Computed values

Sc4Ni3In (R-3m)
functional: r2SCAN
unit-cell volume (hexagonal axes): 414.5 Å³
number of formula units Z: 3

RuCu (P-6m2)
functional: SevenNet-0 (machine-learned potential)
unit-cell volume (Z = 1): 26.57 Å³

CuAuZn6 (P-1)
functional: r2SCAN
unit-cell volume (8 atoms): 115.4 Å³

Cs2SiF6 (Fm-3m)
functional: r2SCAN+rVV10
unit-cell volume (Z = 4): 674.3 Å³
volume per atom: 18.73 Å³

Cd2SeTe (P3m1)
functional: r2SCAN
remark: doubtful: two programs disagree under PBEsol
unit-cell volume: 128.1 Å³
number of formula units Z: 1

CdZnSeTe (Pmm2)
functional: PET-OMAD-S (machine-learned potential)
unit-cell volume: 112.0 Å³
number of atoms in the cell: 4

GeCu2O4 (I-42m)
functional: MACE-MPA-0 (machine-learned potential)
unit-cell volume (14 atoms): 175.2 Å³

full-Heusler TaFe2Al (Fm-3m)
functional: PBE
unit-cell volume (Z = 4): 207.5 Å³